DFT results

* GeMn2 (space group P63/mmc), isolated P impurity: r²SCAN (remark: it replaces Ge; with a chemical potential of -0.36 eV for the replaced atom) ΔH_sol (elemental solute reference) -0.85 eV
* ErMnNi4 (space group F-43m), dilute Ta solute: r²SCAN (remark: it replaces Er; with a chemical potential of -1.14 eV for the replaced atom) ΔH_sol (elemental solute reference) -0.49 eV
* L10 FePt (space group P4/mmm), isolated Ag impurity: r²SCAN (remark: it replaces Fe; with a chemical potential of -0.43 eV for the replaced atom) ΔH_sol (elemental solute reference) 0.59 eV
* B2 RuAl (space group Pm-3m), dilute Ti solute: r²SCAN (remark: it replaces Al; with a chemical potential of -1.42 eV for the replaced atom) ΔH_sol (elemental solute reference) -2.08 eV
* alpha-OSn, isolated As impurity: r²SCAN+rVV10 (remark: it replaces Sn; with a chemical potential of 0.0 eV for the replaced atom) ΔH_sol (elemental solute reference) 2.15 eV
* Te4Ti3 (space group C2/m), isolated Ni impurity: r²SCAN+rVV10 (remark: it replaces Ti; with a chemical potential of -0.99 eV for the replaced atom) ΔH_sol (elemental solute reference) 0.59 eV
* C4NSc8 (space group R-3m), isolated Cu impurity: r²SCAN (remark: it replaces C; with a chemical potential of -1.01 eV for the replaced atom) ΔH_sol (elemental solute reference) 0.30 eV
* Ru2Si (space group Pnma), dilute Ga solute: r²SCAN (remark: it replaces Si; with a chemical potential of -1.32 eV for the replaced atom) ΔH_sol (elemental solute reference) -0.16 eV
* AlB2-type B2Ti, dilute Y_Ti: r²SCAN (remark: with a chemical potential of -3.35 eV for the replaced atom) ΔH_sol (elemental solute reference) -0.46 eV
* full-Heusler Co2MnSi, isolated Pt impurity: r²SCAN (remark: it replaces Co; with a chemical potential of -0.57 eV for the replaced atom) ΔH_sol (elemental solute reference) -0.71 eV
* PrAs (space group Fm-3m), dilute Mn solute: r²SCAN+rVV10 (remark: it replaces Pr; with a chemical potential of -3.55 eV for the replaced atom) ΔH_sol (elemental solute reference) 0.94 eV
* NiBi3 (space group Pnma), dilute Mn solute: r²SCAN+rVV10 (remark: it replaces Bi; with a chemical potential of 0.0 eV for the replaced atom) ΔH_sol (elemental solute reference) 0.13 eV
* AuCaIn2 (space group Cmcm), isolated Zr impurity: r²SCAN (remark: it replaces Ca; with a chemical potential of -1.62 eV for the replaced atom) ΔH_sol (elemental solute reference) -0.04 eV
* Sn2Zr (space group Fddd), isolated V impurity: r²SCAN (remark: it replaces Zr; with a chemical potential of -1.31 eV for the replaced atom) ΔH_sol (elemental solute reference) 0.65 eV
* kotulskite (PdTe), isolated Cu impurity: r²SCAN (remark: it replaces Pd; with a chemical potential of -0.49 eV for the replaced atom) ΔH_sol (elemental solute reference) 0.17 eV
* BCoMo (space group Pnma), isolated Ag impurity: r²SCAN (remark: it replaces Mo; with a chemical potential of -0.58 eV for the replaced atom) ΔH_sol (elemental solute reference) 2.94 eV